Formula & Symmetry & Case & Method & Remark & Result \\
\hline
majindeite (Mg$_{2}$Mo$_{3}$O$_{8}$) & - & electron carriers & HSE06 with spin–orbit coupling & - & Seebeck coefficient at 300 K and a carrier concentration of 1e+18 cm⁻³ -718 μV/K; Seebeck coefficient at 300 K and a carrier concentration of 1e+19 cm⁻³ -519 μV/K; Seebeck coefficient at 300 K and a carrier concentration of 1e+20 cm⁻³ -323 μV/K; Seebeck coefficient at 300 K and a carrier concentration of 1e+21 cm⁻³ -145 μV/K \\
indium fluoride (10$\bar{1}$4)/cesium tellurium bromide (100) interface & - & - & r2SCAN+rVV10 & - & work per unit area to separate the interface into two free surfaces 0.43 J/m²; d$_{min}$ (film–substrate) 2.55 angstrom; interface dipole 2.56 eV \\
magnetoplumbite-type SrAl$_{12}$O$_{19}$ & - & - & r2SCAN & - & Tr(ε$_{∞}$)/3 3.09 \\
La$_{3}$Pd$_{2}$ZnIn$_{3}$ & P$\bar{6}$2m & - & r2SCAN & - & Pd quadrupolar coupling constant C$_{Q}$ (absolute value) 248 MHz; highest Pd NQR frequency 74.3 MHz; EFG V$_{zz}$ (Zn) -1.68 ×10²¹ V/m²; Zn-site field-gradient asymmetry parameter 0.00; Zn quadrupolar coupling constant C$_{Q}$ (absolute value) 4.96 MHz; highest Zn NQR frequency 1.49 MHz \\
Rb$_{2}$PdOSe & Imm2 & - & r2SCAN & - & mean atomic volume 24.1 A^3/atom \\
C$_{18}$H$_{4}$Cl$_{4}$As$_{4}$S$_{4}$ & P$\bar{1}$ & at 2 GPa & rVV10 & - & lowest q = 0 optical phonon frequency ν$_{opt}$ (minus sign if imaginary) 45.05 1/cm \\
Lu$_{4}$SnN$_{2}$S & P$\bar{6}$m2 & - & HSEsol & - & mean atomic volume 17.3 A^3/atom \\
NaAlSiSe$_{4}$ & I$\bar{4}$ & on the lattice of AgAlSiSe4 & r2SCAN & - & lowest q = 0 optical phonon frequency ν$_{opt}$ (minus sign if imaginary) 60.31 1/cm \\
Ge$_{5}$S$_{7}$ & C2/m & - & r2SCAN & - & average distance from the S site to its first coordination shell 2.506 angstrom \\
Sr8Ga16S31 & P1 & - & r2SCAN with spin–orbit coupling & - & spin splitting ΔE$_{VB}$ 1 meV; conduction-band spin splitting 0.00 meV \\
ScTaO4 & I-4m2 & - & LDA & - & elastic Debye temperature θ$_{D}$ 414.3 K \\
monoclinic ZrO$_{2}$ & P2$_{1}$/c & Mg-Cl pair (Mg$_\text{Zr}$–Cl$_\text{O}$) & HSE06 & shallow levels aren't counted & q$_{max}$ (most positive stable charge) 3 e; most negative stable charge state -2 e \\